At the r2SCAN with spin–orbit coupling level, FePt9In2 (P4/mmm) shows a spin contribution to the magnetization of 0.33 T.